Computed values

According to PET-OMAD-S (machine-learned potential), Zr<sub>3</sub>TiNi<sub>4</sub>Sn<sub>4</sub> (No. 215) has a unit cell volume of 218.7 Å³ and a number of formula units Z of 1.